Calculated properties

Compound & Space group & Theory & Result \\
\hline
ZrPdAs & Pmmn & DFT (r2SCAN) & average Bader volume per Zr atom 14.5 Å3; average Bader volume per Pd atom 17.9 Å3; average Bader volume per As atom 19.3 Å3 \\
Fr2P3 & Fmmm & r2SCAN+rVV10 & average Bader volume per Fr atom 44.1 Å3; average Bader volume per P atom 30.6 Å3 \\
C14 Laves phase CsNa2 & P63/mmc & DFT (r2SCAN) & average Bader volume per Cs atom 60.0 Å3; average Bader volume per Na atom 57.8 Å3 \\
Nb2W3Mo6 & C2/m & DFT (r2SCAN) & average Bader volume per Nb atom 14.7 Å3; average Bader volume per W atom 17.6 Å3; average Bader volume per Mo atom 15.8 Å3 \\
Sr3Pd3Al & C2/m & DFT (r2SCAN) & average Bader volume per Sr atom 21.2 Å3; average Bader volume per Pd atom 34.7 Å3; average Bader volume per Al atom 12.7 Å3 \\
Ca4TbO(BO3)3 (TbCOB) & Cm & DFT (r2SCAN) & average Bader volume per Ca atom 11.8 Å3; average Bader volume per Tb atom 14.2 Å3; average Bader volume per B atom 1.6 Å3; average Bader volume per O atom 15.7 Å3 \\
Sc3RhAu2 & P4/mmm & DFT (r2SCAN) & average Bader volume per Sc atom 10.7 Å3; average Bader volume per Rh atom 24.6 Å3; average Bader volume per Au atom 27.0 Å3 \\
MgZrMo3O12 (magnesium zirconium molybdate) & Pna21 & DFT (r2SCAN) & average Bader volume per Mg atom 4.7 Å3; average Bader volume per Zr atom 10.2 Å3; average Bader volume per Mo atom 11.5 Å3; average Bader volume per O atom 18.7 Å3 \\
columbite-type nickel(II) metavanadate & Pbcn & r2SCAN+U & average Bader volume per Ni atom 8.4 Å3; average Bader volume per V atom 6.4 Å3; average Bader volume per O atom 11.2 Å3 \\
CaYZn2Al2 & P-3m1 & DFT (r2SCAN) & average Bader volume per Ca atom 15.2 Å3; average Bader volume per Y atom 16.2 Å3; average Bader volume per Zn atom 26.6 Å3; average Bader volume per Al atom 22.2 Å3 \\
La2NiCu3Sb4 & P-4m2 & DFT (r2SCAN) & average Bader volume per La atom 23.2 Å3; average Bader volume per Ni atom 15.9 Å3; average Bader volume per Cu atom 15.4 Å3; average Bader volume per Sb atom 26.6 Å3 \\
AgNi2AuO4 & P-6m2 & r2SCAN+U & average Bader volume per Ag atom 17.2 Å3; average Bader volume per Ni atom 7.8 Å3; average Bader volume per Au atom 17.8 Å3; average Bader volume per O atom 10.4 Å3 \\
C13H14BrNO2S2 & P-1 & r2SCAN+rVV10 & average Bader volume per C atom 9.7 Å3; average Bader volume per H atom 6.3 Å3; average Bader volume per O atom 13.4 Å3; average Bader volume per N atom 21.2 Å3; average Bader volume per S atom 26.3 Å3; average Bader volume per Br atom 33.0 Å3 \\
LiCaBO3 & Pbca & DFT (r2SCAN) & average Bader volume per Li atom 3.0 Å3; average Bader volume per Ca atom 11.6 Å3; average Bader volume per B atom 1.6 Å3; average Bader volume per O atom 15.2 Å3 \\
TlSe-type thallium indium sulfide & I4/mcm & r2SCAN+rVV10 & average Bader volume per Tl atom 26.7 Å3; average Bader volume per In atom 17.8 Å3; average Bader volume per S atom 28.3 Å3 \\
BaP4O11 & P21/c & DFT (r2SCAN) & average Bader volume per Ba atom 26.6 Å3; average Bader volume per P atom 3.0 Å3; average Bader volume per O atom 17.8 Å3 \\